{"compound": "sodium scandium uranium telluride Na3Sc2UTe6", "space_group": "C2/m, monoclinic", "method": "hybrid DFT (HSE06)", "calculated minimum direct band gap [eV]": 1.23}
{"compound": "half-Heusler VRuSb", "space_group": "F-43m", "method": "GW (G0W0 from r²SCAN)", "calculated minimum direct band gap [eV]": 1.33, "renormalisation factor Z at the valence-band maximum": 0.72, "quasiparticle weight at the conduction band minimum": 0.67, "calculated direct band gap with SOC [eV]": 1.23}
{"compound": "β-strontium cyanamide", "system": "at the r²SCAN equilibrium geometry", "method": "B3LYP", "calculated minimum direct band gap [eV]": 5.67}
{"compound": "Dy2Te5O13", "space_group": "P-1, triclinic", "method": "r²SCAN+rVV10", "remark": "4f levels left out", "calculated minimum direct band gap [eV]": 3.49, "calculated SOC-corrected band gap [eV]": 3.34, "calculated direct band gap with SOC [eV]": 3.44}